formula; theory; remark; result
Pt3In; r2SCAN; -; "excess volume relative to the pure elements -10.33 %; heat of formation (ΔH_form) -167.44 kJ/mol; signed distance to the convex hull of competing phases (negative if stable) -26.92 kJ/mol"
Cu5Sn4 with Ni on 2 of 15 Cu sites and Ga on 4 of 12 Sn sites; r2SCAN; -; "excess volume relative to the pure elements -6.96 %; heat of formation (ΔH_form) -0.1011 eV/atom; signed distance to the convex hull of competing phases (negative if stable) 0.0229 eV/atom"
Ni5Al3:Ga (4 Ga_Al per 9 Al sites); r2SCAN; -; "excess volume relative to the pure elements -12.94 %; heat of formation (ΔH_form) -0.4780 eV/atom; signed distance to the convex hull of competing phases (negative if stable) -0.0078 eV/atom"
Co2Al5; r2SCAN; -; "excess volume relative to the pure elements -6.42 %; heat of formation (ΔH_form) -281.61 kJ/mol; signed distance to the convex hull of competing phases (negative if stable) -30.73 kJ/mol; elastic modulus (E) 231.600 GPa; B 138.5 GPa; shear modulus 94.8 GPa"
Ni2Ga:Pt (3 Pt_Ni per 16 Ni sites); r2SCAN; -; "excess volume relative to the pure elements -13.6 %; heat of formation (ΔH_form) -0.374 eV/atom; signed distance to the convex hull of competing phases (negative if stable) 0.017 eV/atom"
Pt3In7:Fe (2 Fe_Pt per 6 Pt sites); r2SCAN; -; "excess volume relative to the pure elements -5.81 %; heat of formation (ΔH_form) -0.3134 eV/atom; signed distance to the convex hull of competing phases (negative if stable) 0.0514 eV/atom"
co-substituted Au4Al (Fe on 3/16 Au sites, Sn on 1/4 Al sites); r2SCAN; it fails the test of stability; "excess volume relative to the pure elements -0.384 %; heat of formation (ΔH_form) -0.118 eV/atom; signed distance to the convex hull of competing phases (negative if stable) 0.060 eV/atom"
NiZn with Sb on 2 of 10 Zn sites; r2SCAN; it fails the test of stability; "excess volume relative to the pure elements -12.6 %; heat of formation (ΔH_form) -0.179 eV/atom; signed distance to the convex hull of competing phases (negative if stable) 0.075 eV/atom"
CoSb2 with Zn on 2 of 8 Co sites and Sn on 2 of 16 Sb sites; r2SCAN; it fails the test of stability; "excess volume relative to the pure elements -12.19 %; heat of formation (ΔH_form) -0.0304 eV/atom; signed distance to the convex hull of competing phases (negative if stable) 0.0939 eV/atom"
Ag3Sn:Au (9 Au_Ag per 18 Ag sites); r2SCAN; -; "excess volume relative to the pure elements -5.22 %; heat of formation (ΔH_form) -0.0615 eV/atom; signed distance to the convex hull of competing phases (negative if stable) 0.0349 eV/atom"
co-substituted Co2Al9 (Fe on 1/4 Co sites, Pb on 2/18 Al sites); r2SCAN; it fails the test of stability; "excess volume relative to the pure elements -3.99 %; heat of formation (ΔH_form) -0.129 eV/atom; signed distance to the convex hull of competing phases (negative if stable) 0.12 eV/atom"